At the vdW-DF3-opt2 level, CuHg₂InS₄ (Cm) (remark: doubtful: it includes the strain energy of another functional's geometry) shows a formation energy of -0.4 eV per atom.